At the r2SCAN level, LiLaAmSbO6 in P-1 shows a ⟨V_Bader⟩(Li) of 3.1 Å^3, a ⟨V_Bader⟩(La) of 17.7 Å^3, a ⟨V_Bader⟩(Am) of 17.5 Å^3, a ⟨V_Bader⟩(Sb) of 8.6 Å^3 and a ⟨V_Bader⟩(O) of 13.3 Å^3.

At the r2SCAN level, the neptunium iridium phosphide NpIr2P2 in P4/nmm, No. 129 shows a ⟨V_Bader⟩(Np) of 18.8 Å^3, a ⟨V_Bader⟩(Ir) of 17.8 Å^3 and a ⟨V_Bader⟩(P) of 13.6 Å^3.